First-principles data

formula	symmetry	theory	result
Mg2CaBN3	P63/mmc, No. 194	DFT-r2SCAN	volume of the unit cell (Z = 2) 200.6 Å³
CaFeSb2O6	R3	DFT-r2SCAN	unit cell volume (hexagonal axes, 30 atoms) 413.5 Å³